Simulation summary

crystal  space group  functional  cell volume V (Z = 2) [Å³]
Si5Ge  P21  DFT (PBEsol)  218.4